Computed values

IrFe (space group P6̄m2, No. 187), j: 1.05, double counting: fixed, bands: r2scan, kelvin: 600 by r2SCAN+DMFT at 600 K with J = 1.05 eV and a fixed double counting, paramagnetic, with an assumed rate for phonons → paramagnet's resistivity at 600 K by DMFT 57 μΩ cm, paramagnet's Seebeck coefficient at 600 K by DMFT -3 μV/K